Au3Ag4Sn2 (C2/m, No. 12), (100) facet, 8.9 Å film by PBEsol => theoretical E_g 0.00 eV
zinc-blende SiGe (F-43m, No. 216) by HSE06 => theoretical E_g 1.13 eV; vs experiment: Si0.5Ge0.5 (alloy, amorphous): optical gap 1.45 eV (film, hydrogenated a-Si,Ge:H, about 50 at.% Ge, glow discharge, Tauc plot)
Sc2C2N4O (C2/c) by HSE06 => theoretical E_g 4.04 eV
SrSiV2O8 (P-3), (10-10) surface, 4.6 Å film by PBEsol => theoretical E_g 2.00 eV